Simulation summary

| Formula | Symmetry | Case | Functional | Result |
|---|---|---|---|---|
| calcium gold nitride Ca2AuN | R3m, no. 160 | - | PET-OMAD-S (machine-learned potential) | lowest optical phonon at the zone centre (negative if imaginary) 80.02 cm⁻¹ |
| AlB2P2As | Imm2, no. 44 | - | N12 | lowest optical phonon at the zone centre (negative if imaginary) 113.0 cm⁻¹ |
| scandium sulfide Sc3S2 | R-3m, no. 166 | - | SevenNet-l3i5 (machine-learned potential) | lowest optical phonon at the zone centre (negative if imaginary) 115.8 cm⁻¹ |
| CdSiN2 | I-42d | -1.2% biaxial strain in the (001) plane | SOGGA | lowest optical phonon at the zone centre (negative if imaginary) 125.7 cm⁻¹; mean electronic relative permittivity 5.806; long-wavelength refractive index (mean over directions) 2.410; birefringence (extraordinary less ordinary index) -0.067 |